We ran GAM on trigonal Be₂CdZnS₄ in #156 and found that its unit-cell volume (8 atoms) is 153.0 Å³ and its volume per atom is 19.12 Å³. We ran DFT-PBEsol on cubic Ir₂SnPb₃ in #224 and found that its unit-cell volume (Z = 2) is 280.3 Å³ and its volume per atom is 23.36 Å³. When cubic MgY₃C in #221 is calculated with DFT (r2SCAN), the unit cell volume is 124.5 Å³, the number of formula units Z is 1 and the volume per atom is 24.91 Å³. We ran DFT (r2SCAN) on tetragonal BaEu₂PdO₅ in #127 and found that its unit cell volume is 261.4 Å³ and its number of formula units Z is 2. When orthorhombic NaInSiS₄ in #63 is calculated with DFT (r2SCAN), the cell volume is 661.1 Å³ and the number of atoms in the cell is 28. We ran DFT-PBEsol on monoclinic Pb₂SnF₈ in #12 and found that its volume of the unit cell is 365.1 Å³, its number of formula units Z is 2 and its volume per atom is 16.60 Å³. When cubic Sc₃FeN in #221 is calculated with PET-OMat-S (machine-learned potential), the unit cell volume (5 atoms) is 84.03 Å³. We ran DFT (LDA) on cubic CaZrZnGa in #216 and found that its cell volume V (16 atoms) is 309.0 Å³. We ran DFT-PBEsol on trigonal WPt₃ in #164 and found that its unit cell volume is 242.6 Å³ and its number of atoms in the cell is 16. When CeOSe in F-43m is calculated with MACE-MPA-0 (machine-learned potential), the unit cell volume (12 atoms) is 257.5 Å³. We ran DFT (LDA) on HFeSe2 in Pnnm and found that its unit cell volume is 106.3 Å³ and its number of formula units Z is 2. When tetragonal TiSiC₂ in #115 is calculated with r²SCAN+rVV10, the unit cell volume is 46.79 Å³, the number of atoms in the cell is 4 and the volume per atom is 11.70 Å³. When tetragonal CdZr(AsO₄)₂ in #119 is calculated with DFT (r2SCAN), the volume of the conventional unit cell is 293.8 Å³ and the number of formula units Z is 2. When triclinic Zn₅(ClO₄)(NO₃)₉ in #1 is calculated with r²SCAN+rVV10, the conventional cell volume (46 atoms) is 564.4 Å³. When tetragonal RbLiMgSe₂ in #119 is calculated with DFT (r2SCAN), the conventional cell volume (10 atoms) is 262.1 Å³. When monoclinic LaPtNbO₆ in #11 is calculated with DFT (r2SCAN), the conventional cell volume is 243.4 Å³ and the number of formula units Z is 2.